{"formula": "fcc Cu(100) deposited on tetragonal SnO2(100)", "xc": "r2SCAN+rVV10 with HSE06 band edges", "remark": "this method failed a lab check: a barrier's change between two metals on one substrate", "Schottky barrier to the conduction band [eV]": -0.360, "Schottky barrier to the valence band [eV]": 3.21, "measured": "Cu on SnO2: Schottky barrier for electrons 0.47 eV (298 K, photoresponse)"}
{"formula": "cubic MgAg(110) deposited on tetragonal BaTiO3(110)", "xc": "r2SCAN+rVV10 with HSE06 band edges", "remark": "this method failed a lab check: a barrier's change between two metals on one substrate", "Schottky barrier to the conduction band [eV]": 0.0373, "Schottky barrier to the valence band [eV]": 3.25}
{"formula": "P41212 Ti5Si4(100) on P42/mnm MgF2(110)", "xc": "r2SCAN+rVV10 with HSE06 band edges", "remark": "this method failed a lab check: a barrier's change between two metals on one substrate", "Schottky barrier to the conduction band [eV]": 2.18, "Schottky barrier to the valence band [eV]": 7.45}
{"formula": "Fm-3m Pd(111) on P42/nmc ZrO2(101)", "xc": "r2SCAN+rVV10 with HSE06 band edges", "remark": "this method failed a lab check: a barrier's change between two metals on one substrate", "Schottky barrier to the conduction band [eV]": 2.50, "Schottky barrier to the valence band [eV]": 3.20}
{"formula": "orthorhombic TaNi3(100) deposited on orthorhombic SrCaSi(100)", "xc": "r2SCAN+rVV10 with HSE06 band edges", "remark": "this method failed a lab check: a barrier's change between two metals on one substrate", "Schottky barrier to the conduction band [eV]": 0.48, "Schottky barrier to the valence band [eV]": 0.37}
{"formula": "cubic LuMg(110) deposited on tetragonal Si3Ge(112) [diamond structure (110)]", "xc": "r2SCAN+rVV10 with HSE06 band edges", "remark": "this method failed a lab check: a barrier's change between two metals on one substrate", "Schottky barrier to the conduction band [eV]": 0.28, "Schottky barrier to the valence band [eV]": 0.54}
{"formula": "Ti2AlC on SiGe(110)", "xc": "r2SCAN with HSE06 band edges", "remark": "this method failed its lab check", "Schottky barrier to the conduction band [eV]": 0.43, "Schottky barrier to the valence band [eV]": 0.61}
{"formula": "MoN on BeTe(001)", "xc": "r2SCAN with HSE06 band edges", "remark": "this method failed a lab check: a barrier's change between two contacts on one III–V crystal; this method failed a lab check: a barrier's change between two nitrides or other such compounds on Si or Ge", "Schottky barrier to the conduction band [eV]": 2.08, "Schottky barrier to the valence band [eV]": 0.328}
{"formula": "Lu on BAs(110)", "xc": "r2SCAN with HSE06 band edges", "remark": "this method failed a lab check: a barrier's change between two contacts on one III–V crystal; this method failed a lab check: a barrier's change between two nitrides or other such compounds on Si or Ge", "Schottky barrier to the conduction band [eV]": 1.44, "Schottky barrier to the valence band [eV]": 0.32}
{"formula": "monolayer Sb2Te3 on Mo(100)", "xc": "r2SCAN+rVV10 with HSE06 band edges", "remark": "the sheet didn't stay whole; this method failed a lab check: a barrier's change between two contacts, against spectra", "Schottky barrier to the conduction band [eV]": -0.220, "Schottky barrier to the valence band [eV]": 0.954}
{"formula": "Fm-3m Ni(110) on R3m GeTe(11-20)", "xc": "r2SCAN+rVV10 with HSE06 band edges", "remark": "this method failed a lab check: a barrier's change between two metals on one substrate", "Schottky barrier to the conduction band [eV]": 0.38}
{"formula": "monoclinic TaAs2(100) deposited on γ-Sr2GeSe4(010)", "xc": "r2SCAN+rVV10 with HSE06 band edges", "remark": "this method failed a lab check: a barrier's change between two metals on one substrate", "Schottky barrier to the conduction band [eV]": 1.42, "Schottky barrier to the valence band [eV]": 1.21}
{"formula": "Au(111) on MgO(001) (rock salt structure)", "xc": "r2SCAN+rVV10 with HSE06 band edges", "Schottky barrier to the conduction band [eV]": 4.31}
{"formula": "cubic HfC(100) deposited on tetragonal Nd2O2Te(103)", "xc": "r2SCAN+rVV10 with HSE06 band edges", "remark": "this method failed a lab check: a barrier's change between two metals on one substrate; 4f levels left out", "Schottky barrier to the conduction band [eV]": 1.46, "Schottky barrier to the valence band [eV]": 0.709}
{"formula": "cubic TiN(100) deposited on monoclinic Ba3As14(001)", "xc": "r2SCAN+rVV10 with HSE06 band edges", "remark": "this method failed a lab check: a barrier's change between two metals on one substrate", "Schottky barrier to the conduction band [eV]": 0.965, "Schottky barrier to the valence band [eV]": 0.794}
{"formula": "hexagonal WN(10-12) deposited on defect chalcopyrite ZnAl2Se4(100)", "xc": "r2SCAN+rVV10 with HSE06 band edges", "remark": "this method failed a lab check: a barrier's change between two metals on one substrate", "Schottky barrier to the conduction band [eV]": 1.91, "Schottky barrier to the valence band [eV]": 1.32}
{"formula": "Sr(111)/CaF2(110) interface", "xc": "r2SCAN+rVV10 with HSE06 band edges", "Schottky barrier to the conduction band [eV]": 1.91}
{"formula": "Ti4P3 on GaSb(110)", "xc": "r2SCAN with HSE06 band edges", "remark": "this method failed its lab check", "Schottky barrier to the conduction band [eV]": 0.42, "Schottky barrier to the valence band [eV]": 0.11}
{"formula": "Al3Sc(111) on TiO2(001) (anatase structure)", "xc": "r2SCAN+rVV10 with HSE06 band edges", "Schottky barrier to the conduction band [eV]": 0.03}
{"formula": "WSe2 monolayer contacted by Sn(100)", "xc": "r2SCAN+rVV10 with HSE06 band edges", "remark": "this method failed a lab check: a barrier's change between two contacts, against spectra", "Schottky barrier to the conduction band [eV]": 0.868, "Schottky barrier to the valence band [eV]": 0.881}
{"formula": "TiSi2(001) [Cmcm] deposited on zircon-type TaBO4(110)", "xc": "r2SCAN+rVV10 with HSE06 band edges", "remark": "this method failed a lab check: a barrier's change between two metals on one substrate", "Schottky barrier to the conduction band [eV]": 0.97, "Schottky barrier to the valence band [eV]": 4.32}
{"formula": "ZrZn2 on ZnTe(001)", "xc": "r2SCAN with HSE06 band edges", "remark": "this method failed its lab check", "Schottky barrier to the conduction band [eV]": 1.03, "Schottky barrier to the valence band [eV]": 0.93}
{"formula": "fcc Au(111) deposited on X1-La2SiO5(10-1), fit 3", "xc": "r2SCAN+rVV10 with HSE06 band edges", "remark": "this method failed a lab check: a barrier's change between two metals on one substrate", "Schottky barrier to the conduction band [eV]": 3.52, "Schottky barrier to the valence band [eV]": 2.72}
{"formula": "cubic Pd3Sn(111) deposited on tetragonal Ba3SiO5(110)", "xc": "r2SCAN+rVV10 with HSE06 band edges", "remark": "this method failed a lab check: a barrier's change between two metals on one substrate", "Schottky barrier to the conduction band [eV]": 2.65, "Schottky barrier to the valence band [eV]": 2.29}